{"formula": "Ga2TeSe2", "sg": "I41md", "case": "at 600 K", "xc": "r2SCAN+rVV10", "frequency below which heat is carried (50%) [cm-1]": 23, "frequency below which heat is carried (90%) [cm-1]": 113}
{"formula": "orthorhombic calcium silicon nitride", "case": "calculated at 300 K", "xc": "DFT (r2SCAN)", "frequency below which heat is carried (50%) [cm-1]": 65, "frequency below which heat is carried (90%) [cm-1]": 414}
{"formula": "D03 CoFe3", "sg": "Fm-3m, #225", "case": "calculated at 600 K", "xc": "DFT (r2SCAN)", "frequency below which heat is carried (50%) [cm-1]": 183, "frequency below which heat is carried (90%) [cm-1]": 253}
{"formula": "Ca2CoNbO6", "sg": "P21/c", "case": "at 600 K", "xc": "r2SCAN+U", "frequency below which heat is carried (50%) [cm-1]": 81, "frequency below which heat is carried (90%) [cm-1]": 297}
{"formula": "Mg2ZnSeS2", "sg": "Cmc21", "case": "at 600 K", "xc": "DFT (r2SCAN)", "frequency below which heat is carried (50%) [cm-1]": 45, "frequency below which heat is carried (90%) [cm-1]": 141}
{"formula": "chalcopyrite ZnSiAs2", "sg": "I-42d", "case": "at 600 K", "xc": "DFT (r2SCAN)", "frequency below which heat is carried (50%) [cm-1]": 50, "frequency below which heat is carried (90%) [cm-1]": 118}
{"formula": "Ga2Mg2S5", "sg": "P-3m1, #164", "case": "calculated at 300 K", "xc": "r2SCAN+rVV10", "frequency below which heat is carried (50%) [cm-1]": 79, "frequency below which heat is carried (90%) [cm-1]": 146}
{"formula": "copper(II) sulfate", "sg": "C2/c, #15", "case": "calculated at 300 K", "xc": "DFT (r2SCAN)", "frequency below which heat is carried (50%) [cm-1]": 50, "frequency below which heat is carried (90%) [cm-1]": 185}
{"formula": "SrCo2F6", "sg": "P-31m", "case": "at 300 K", "xc": "r2SCAN+U", "frequency below which heat is carried (50%) [cm-1]": 55, "frequency below which heat is carried (90%) [cm-1]": 146}
{"formula": "Co2FeS4", "sg": "Fd-3m", "case": "at 600 K", "xc": "DFT (r2SCAN)", "frequency below which heat is carried (50%) [cm-1]": 76, "frequency below which heat is carried (90%) [cm-1]": 200}
{"formula": "Gd2I2Sn", "sg": "P-3m1, #164", "case": "calculated at 600 K", "xc": "r2SCAN+rVV10", "frequency below which heat is carried (50%) [cm-1]": 37, "frequency below which heat is carried (90%) [cm-1]": 91}
{"formula": "CrSnO4", "sg": "P21/c", "case": "at 300 K", "xc": "r2SCAN+U", "frequency below which heat is carried (50%) [cm-1]": 85, "frequency below which heat is carried (90%) [cm-1]": 230}
{"formula": "CuHo2KSe4", "sg": "Cmcm, #63", "case": "calculated at 600 K", "xc": "r2SCAN+rVV10", "frequency below which heat is carried (50%) [cm-1]": 36, "frequency below which heat is carried (90%) [cm-1]": 85}
{"formula": "MgFeCrO4", "sg": "P4122", "case": "at 600 K", "xc": "r2SCAN+U", "frequency below which heat is carried (50%) [cm-1]": 90, "frequency below which heat is carried (90%) [cm-1]": 191}
{"formula": "Pt4Sb4Ti3", "sg": "I-42m, #121", "case": "calculated at 300 K", "xc": "DFT (r2SCAN)", "frequency below which heat is carried (50%) [cm-1]": 45, "frequency below which heat is carried (90%) [cm-1]": 84}
{"formula": "Ba4P2S", "sg": "Fd-3m", "case": "at 300 K", "xc": "r2SCAN+rVV10", "frequency below which heat is carried (50%) [cm-1]": 33, "frequency below which heat is carried (90%) [cm-1]": 87}
{"formula": "GeInTe3", "sg": "R-3, #148", "case": "calculated at 300 K", "xc": "r2SCAN+rVV10", "frequency below which heat is carried (50%) [cm-1]": 30, "frequency below which heat is carried (90%) [cm-1]": 57}
{"formula": "γ''-NbNi3", "sg": "I4/mmm, #139", "case": "calculated at 300 K", "xc": "DFT (r2SCAN)", "frequency below which heat is carried (50%) [cm-1]": 143, "frequency below which heat is carried (90%) [cm-1]": 206}
{"formula": "Ba6Br3IrP2", "sg": "C2/m, #12", "case": "calculated at 600 K", "xc": "r2SCAN+rVV10", "frequency below which heat is carried (50%) [cm-1]": 35, "frequency below which heat is carried (90%) [cm-1]": 77}
{"formula": "Ag3Ga2InSe6", "sg": "I-4, #82", "case": "calculated at 300 K", "xc": "r2SCAN+rVV10", "frequency below which heat is carried (50%) [cm-1]": 32, "frequency below which heat is carried (90%) [cm-1]": 93}
{"formula": "AsLaP4", "sg": "P21/m, #11", "case": "calculated at 300 K", "xc": "DFT (r2SCAN)", "frequency below which heat is carried (50%) [cm-1]": 47, "frequency below which heat is carried (90%) [cm-1]": 120}
{"formula": "OSrTeZn", "sg": "P63mc, #186", "case": "calculated at 300 K", "xc": "DFT (r2SCAN)", "frequency below which heat is carried (50%) [cm-1]": 51, "frequency below which heat is carried (90%) [cm-1]": 122}
{"formula": "Hf3Ge2", "sg": "P4/mbm", "case": "at 300 K", "xc": "DFT (r2SCAN)", "frequency below which heat is carried (50%) [cm-1]": 60, "frequency below which heat is carried (90%) [cm-1]": 108}
{"formula": "beta-gallium(III) oxide", "case": "calculated at 600 K", "xc": "DFT (r2SCAN)", "frequency below which heat is carried (50%) [cm-1]": 79, "frequency below which heat is carried (90%) [cm-1]": 233}
{"formula": "pekovite (B2O8Si2Sr)", "case": "calculated at 300 K", "xc": "DFT (r2SCAN)", "frequency below which heat is carried (50%) [cm-1]": 69, "frequency below which heat is carried (90%) [cm-1]": 312}
{"formula": "EuIr4In2Ge4", "sg": "I-42m", "case": "at 300 K", "xc": "DFT (r2SCAN)", "frequency below which heat is carried (50%) [cm-1]": 42, "frequency below which heat is carried (90%) [cm-1]": 94}
{"formula": "Ca2Mo3O8", "sg": "P-1, #2", "case": "calculated at 300 K", "xc": "r2SCAN+U", "frequency below which heat is carried (50%) [cm-1]": 68, "frequency below which heat is carried (90%) [cm-1]": 180}
{"formula": "chalcopyrite copper aluminum telluride", "case": "calculated at 300 K", "xc": "r2SCAN+rVV10", "frequency below which heat is carried (50%) [cm-1]": 33, "frequency below which heat is carried (90%) [cm-1]": 80}
{"formula": "In2Pt", "sg": "Fm-3m, #225", "case": "calculated at 300 K", "xc": "DFT (r2SCAN)", "frequency below which heat is carried (50%) [cm-1]": 43, "frequency below which heat is carried (90%) [cm-1]": 116}
{"formula": "Cs2NaTlF6", "sg": "Fm-3m", "case": "at 300 K", "xc": "DFT (r2SCAN)", "frequency below which heat is carried (50%) [cm-1]": 36, "frequency below which heat is carried (90%) [cm-1]": 112}
{"formula": "CrO3V", "sg": "R-3, #148", "case": "calculated at 600 K", "xc": "r2SCAN+U", "frequency below which heat is carried (50%) [cm-1]": 121, "frequency below which heat is carried (90%) [cm-1]": 282}
{"formula": "manganese dioxide", "sg": "Fd-3m, #227", "case": "calculated at 300 K", "xc": "r2SCAN+U", "frequency below which heat is carried (50%) [cm-1]": 100, "frequency below which heat is carried (90%) [cm-1]": 249}